First-principles data

Crystal; Space group; Theory; Drude plasma frequency [eV]; RMS Fermi velocity [×10⁵ m/s]; Interconnect figure of merit ρλ [×10⁻¹⁶ Ω m²]; Lowest plasma frequency ω_p [eV]; Maximum plasma frequency [eV]; Figure of merit ρλ along the optimal transport axis [×10⁻¹⁶ Ω m²]
tetragonal ThCu2Si2; I4/mmm, no. 139; r²SCAN; 3.68; 5.66; 22.1; 3.02; 3.97; 19.9
rhombohedral Pt3Zn4; R-3m, no. 166; r²SCAN; 6.30; 8.53; 11.0; 5.74; 6.57; 10.1
HfRhIn5; P4/mmm; r²SCAN; 5.01; 7.60; 15.4; 3.73; 5.54; 12.7
trigonal YScAu2Si2; P3m1, no. 156; r²SCAN; 1.56; 2.74; 79.9; 1.05; 1.76; 66.2